{"formula": "CuCmS2", "sg": "P2_1/c, monoclinic", "xc": "DFT (r2SCAN)", "ΔHf [eV/atom]": -1.53}
{"formula": "GaIrBa2", "sg": "R3m, rhombohedral", "xc": "r²SCAN+rVV10", "ΔHf [eV/atom]": -0.43}
{"formula": "TlTaF6", "sg": "R-3m", "xc": "SevenNet-l3i5 (machine-learned potential)", "ΔHf [eV/atom]": -3.04}
{"formula": "Cs3AuI2", "sg": "I4/mmm", "xc": "DFT (r2SCAN)", "ΔHf [eV/atom]": -1.36}
{"formula": "BeCu2Br4", "sg": "I-42m, tetragonal", "xc": "DFT (r2SCAN)", "ΔHf [eV/atom]": -0.69}
{"formula": "PbMgS2", "sg": "R-3m", "xc": "MS2", "remark": "doubtful: it includes the strain energy of another functional's geometry", "ΔHf [eV/atom]": -1.01}
{"formula": "WSi2N4", "sg": "P6_3/mmc, hexagonal", "xc": "DFT (r2SCAN)", "ΔHf [eV/atom]": -1.11}
{"formula": "TmRhGe", "sg": "Pnma", "xc": "DFT (r2SCAN)", "ΔHf [eV/atom]": -1.08}
{"formula": "Pd2IrFe3", "sg": "P4/mmm, tetragonal", "xc": "DFT (r2SCAN)", "ΔHf [eV/atom]": -0.13}
{"formula": "Rh2IrV3", "sg": "C2/m, monoclinic", "xc": "DFT (r2SCAN)", "ΔHf [eV/atom]": -0.46}
{"formula": "SnAu4Ag4", "sg": "I4/mmm, tetragonal", "xc": "DFT (r2SCAN)", "ΔHf [eV/atom]": -0.05}
{"formula": "W4Ta5", "sg": "P-3m1, trigonal", "xc": "DFT-PBEsol", "ΔHf [eV/atom]": -0.09}
{"formula": "TaRb3Se3Te", "sg": "Cmc2_1, orthorhombic", "xc": "DFT (LDA)", "remark": "doubtful: it includes the strain energy of another functional's geometry", "ΔHf [eV/atom]": -1.07}
{"formula": "ZnAgRbS2", "sg": "C2/c, monoclinic", "xc": "rVV10", "remark": "doubtful: it includes the strain energy of another functional's geometry", "ΔHf [eV/atom]": -0.79}
{"formula": "Rh5Ca4P5", "sg": "Cmcm, orthorhombic", "xc": "r²SCAN+rVV10", "ΔHf [eV/atom]": -1.07}
{"formula": "UAt4", "sg": "C2/m, monoclinic", "xc": "r²SCAN+rVV10", "ΔHf [eV/atom]": -0.77}